Computed values

With r2SCAN meta-GGA, we obtain for MgRh2P (magnesium rhodium phosphide) (Pnma, no. 62) a unit cell volume of 228.5 Å³ and a number of formula units Z of 4.

With r2SCAN meta-GGA, we obtain for Pt2Te (platinum telluride) (P63/mmc, no. 194) a unit cell volume (6 atoms) of 117.4 Å³.

With MACE-MPA-0 (machine-learned potential), we obtain for CSiTa2 (Pmn21, no. 31) a unit cell volume of 112.9 Å³, a number of atoms in the cell of 8 and a volume per atom of 14.11 Å³.

With PET-OMat-S (machine-learned potential), we obtain for ScRh2Si2 (scandium rhodium silicide) (Fmmm, no. 69) a unit-cell volume (20 atoms) of 313.3 Å³.